Simulation summary

SrAg₂SiSe₄ (I222) was studied in r2SCAN+rVV10 and r2SCAN, where its band center of the strongest IR absorption equals 405 cm-1, its intensity of the strongest IR band equals 408 km/mol, its total integrated IR intensity equals 1639 km/mol and its wavenumber of the highest-lying longitudinal polar phonon equals 428 cm-1.
Within r2SCAN, La2MoO6 (I41/acd) is found to have a band center of the strongest IR absorption of 762 cm-1, an intensity of the strongest IR band of 2162 km/mol, a total integrated IR intensity of 8047 km/mol and a wavenumber of the highest-lying longitudinal polar phonon of 916 cm-1.
Within r2SCAN, Ti2NiRuSb2 (I-42d) is found to have a band center of the strongest IR absorption of 244 cm-1, an intensity of the strongest IR band of 1745 km/mol, a total integrated IR intensity of 3522 km/mol and a wavenumber of the highest-lying longitudinal polar phonon of 294 cm-1.
Sr₅Zr₃F₂₂ (P2₁2₁2) was studied in r2SCAN, where its band center of the strongest IR absorption equals 438 cm-1, its intensity of the strongest IR band equals 1066 km/mol, its total integrated IR intensity equals 9300 km/mol and its wavenumber of the highest-lying longitudinal polar phonon equals 558 cm-1.
Within r2SCAN+U and HSE06, CaNi(AsO₄)(OH) (P2₁2₁2₁) is found to have a band center of the strongest IR absorption of 3500 cm-1, an intensity of the strongest IR band of 1168 km/mol, a total integrated IR intensity of 5681 km/mol and a wavenumber of the highest-lying longitudinal polar phonon of 3528 cm-1.
PbTaF₇ (P2₁/m) was studied in r2SCAN, where its band center of the strongest IR absorption equals 563 cm-1, its intensity of the strongest IR band equals 491 km/mol, its total integrated IR intensity equals 3210 km/mol and its wavenumber of the highest-lying longitudinal polar phonon equals 661 cm-1.
Within r2SCAN, AgAsF₆ (P3̄1c) is found to have a band center of the strongest IR absorption of 658 cm-1, an intensity of the strongest IR band of 506 km/mol, a total integrated IR intensity of 1564 km/mol and a wavenumber of the highest-lying longitudinal polar phonon of 729 cm-1.
Mn3SnO8 (P63mc) was studied in r2SCAN+U and HSE06, where its band center of the strongest IR absorption equals 469 cm-1, its intensity of the strongest IR band equals 5870 km/mol, its total integrated IR intensity equals 11538 km/mol and its wavenumber of the highest-lying longitudinal polar phonon equals 782 cm-1.